Crystal  Symmetry  System  Functional  Result
monoclinic Ca₂In₃GaTe₈  Pm  -  DFT (PBEsol)  shear modulus (Hill average) 14.53 GPa; Young's modulus (Hill average) 37.28 GPa; Poisson's ratio (Hill average) 0.283; longitudinal speed of sound in a polycrystal 2.934 km/s; transverse speed of sound in a polycrystal 1.615 km/s
LaAg3Se3  R-3  electrons  r²SCAN + SOC  Seebeck coefficient at 300 K (doping 1e+18 per cm³) -293 μV/K; Seebeck coefficient at 300 K (doping 1e+19 per cm³) -122 μV/K; Seebeck coefficient at 300 K (doping 1e+20 per cm³) -34 μV/K
orthorhombic V₂Mo₅Cr  Pbam  -  DFT (r2SCAN)  resistivity times mean free path along worst axis 13.5 ×10⁻¹⁶ Ω m²
2D heterostructure CaFI/MoSi₂N₄  -  -  HSE06 with r²SCAN's spin-orbit shift  computed lower sheet's gap 2.40 eV; computed upper sheet's gap 5.25 eV
orthorhombic SrGa₃CmO₇  Cmm2  -  DFT (r2SCAN)  electrons per atom (filled shells, Ga 4s) 0.5; band centre from the valence band top (filled shells, Ga 4s) -5.44 eV; electrons per atom (filled shells, Ga 4p) 0.8; band centre from the valence band top (filled shells, Ga 4p) -3.28 eV; electrons per atom (filled shells, Cm 6d) 1.1; band centre from the valence band top (filled shells, Cm 6d) -2.63 eV
tetragonal TiFe₄Si₃  P4/mmm  -  DFT (r2SCAN)  elastic constant (C11) 488 GPa; elastic constant (C12) 159 GPa; elastic constant (C13) 143 GPa; elastic constant (C33) 508 GPa; elastic constant (C44) 163 GPa; elastic constant (C66) 188 GPa
trigonal NiPt₂Al₃  P-3m1  -  DFT (r2SCAN)  net moment 0.0 μB per atom
CaMgAg4  F-43m  -  DFT (r2SCAN)  density 6.68 g/cm³; energy above competing phases 31 meV/atom; cohesive energy 2.74 eV/atom; states at Fermi level 0.47 per eV per atom